DFT results

r²SCAN+U run on Mn(OH)Cl (space group P6₃mc) finished: unit-cell volume (8 atoms) = 110.9 Å³
DFT (PBE) run on Ti₃W₂Si₃ (space group P6₃/mcm) finished: unit-cell volume (Z = 2) = 244.1 Å³